Calculated properties

r2SCAN+rVV10 predicts that Ba$_6$SbS$_4$ [Cmcm] has an elastic constant (C11) of 67.4 GPa, an elastic constant (C12) of 26.9 GPa, an elastic constant (C13) of 20.9 GPa, an elastic constant (C22) of 52.0 GPa, an elastic constant (C23) of 25.2 GPa and an elastic constant (C33) of 59.6 GPa. r2SCAN+rVV10 gives AgCu2Cl6 [P-1] an elastic constant (C45) of 1.0 GPa, an elastic constant (C46) of -3.5 GPa and an elastic constant (C56) of 1.1 GPa. r2SCAN meta-GGA predicts that Cr$_5$Mn [Cmmm] has an elastic constant (C44) of 42.4 GPa, an elastic constant (C55) of 100 GPa and an elastic constant (C66) of 99.8 GPa. r2SCAN+rVV10 and r2SCAN predicts that MgBeSn$_2$As$_4$ [I$\bar{4}$] has an elastic constant (C11) of 88.5 GPa, an elastic constant (C12) of 47.9 GPa, an elastic constant (C13) of 47.0 GPa, an elastic constant (C33) of 98.0 GPa, an elastic constant (C44) of 42.8 GPa and an elastic constant (C66) of 43.7 GPa.